Within DFT (r2SCAN), CuAlS<sub>2</sub> (copper aluminum sulfide) (#111) is found to have a net moment of 0.00 μB/formula unit.
Within DFT (r2SCAN), intermetallic CoAl<sub>4</sub> (#166) (remark: another spin order may be lower) is found to have a net moment of 0.92 μB/formula unit.
marcasite LiO<sub>2</sub> was studied in r2SCAN+rVV10, where its total spin moment equals 0.00 μB per formula unit.
Bi<sub>4</sub>Si<sub>3</sub>S<sub>12</sub> (#220) was studied in r2SCAN+rVV10, where its magnetic moment equals 0.00 μB per formula unit.
SrV<sub>2</sub>O<sub>5</sub> (strontium vanadium oxide) (#59) was studied in DFT (LDA), where its total spin moment per formula unit equals 0.00 μB.
Ag<sub>2</sub>NiMnO<sub>4</sub> (silver nickel manganese oxide) (#13) was studied in r2SCAN+U, where its total magnetic moment per formula unit equals 0.00 μB.
ScMnGe (scandium manganese germanide) (#189) was studied in hybrid DFT (HSE06) (remark: other calculations of this phase find no net moment), where its net magnetisation equals 3.89 μB per formula unit.
RaTe (radium telluride) (#225) was studied in DFT (r2SCAN), where its net magnetic moment equals 0.00 μB/formula unit.
Within DFT (r2SCAN), La<sub>2</sub>Pt<sub>3</sub>Si (lanthanum platinum silicide) (#2) is found to have a net moment of 0.00 μB/formula unit.
Within DFT (r2SCAN), intermetallic Ti<sub>8</sub>Fe<sub>6</sub>IrRh (#139) (remark: doubtful; another spin order may be lower) is found to have a magnetic moment per formula unit of 1.95 μB.
Within hybrid DFT (HSE06), V<sub>2</sub>SSe<sub>3</sub> (#31) (remark: another spin order may be lower) is found to have a total spin moment of 2.26 μB per formula unit.
NOF (P212121) was studied in rev-vdW-DF2, where its total spin moment equals 0.00 μB/formula unit.